Computed values

monoclinic Ba2 Eu1 O6 Pu1 (space group P21/c, no. 14)
functional: r²SCAN+U
mean Bader basin volume (Ba): 24.0 Å³
mean Bader basin volume (Eu): 14.8 Å³
mean Bader basin volume (Pu): 14.4 Å³
mean Bader basin volume (O): 14.9 Å³

CuSbBO5 (space group C2/c)
functional: r2SCAN
remark: has imaginary modes
most imaginary phonon frequency: -142 cm-1
highest phonon frequency: 1108 cm-1
highest longitudinal phonon frequency at gamma: 1108 cm-1

monoclinic Ag5 P1 Te6 (space group C2/m, no. 12)
functional: r²SCAN+rVV10
width of hyperbolic range: 0.00 eV
mean interband ε2 from 800 to 2500 nm: 41

monoclinic In2 Sc3 Se6 (space group C2/m, no. 12)
functional: r²SCAN+SOC
remark: doubtful: it includes the strain energy of another functional's geometry
energy of formation: -1.46 eV/atom

monoclinic Ba1 In2 O4 (space group P21/c, no. 14), (100) slab, O termination above BaIn, from the bulk band edges
functional: r2SCAN
surface ionization energy: 5.43 eV

PdUSe3 (space group Pnma)
functional: r2SCAN
colour CIELAB (L*): 70
colour CIELAB (a*): 0.00
colour CIELAB (b*): 4
colour CIELAB (C*): 4

cubic ordered W0.5Mo0.5 (space group Fd-3m, no. 227), (111) slab, 14.5 Å thick layer
functional: PBEsol
density of states within about 0.2 eV of the Fermi level: 0.515 states/eV per atom

ZnSeO3 (space group P21/c)
functional: r2SCAN
shear modulus: 22.5 GPa
Young's modulus: 58.6 GPa
Poisson ratio: 0.30
density: 4.48 g/cm³
hydrostatic bulk modulus: 45.5 GPa
universal anisotropy index: 1.8
experiment: ZnSeO3 (α): density 3.94 g/cm³